{"compound": "tetragonal Ba2SrZn3", "space_group": "P4/mmm, no. 123", "method": "r2SCAN meta-GGA", "ε2 at 0.5 eV excluding the intraband (Drude) term": 46, "ε2 at 0.75 eV excluding the intraband (Drude) term": 38, "ε2 at 1 eV excluding the intraband (Drude) term": 28, "ε2 at 1.25 eV excluding the intraband (Drude) term": 17, "ε2 at 1.5 eV excluding the intraband (Drude) term": 10, "ε2 at 2 eV excluding the intraband (Drude) term": 11}
{"compound": "Mg2Zn3Se5", "space_group": "I4/mmm", "method": "r2SCAN meta-GGA", "average volume per atom [A^3/atom]": 19.5}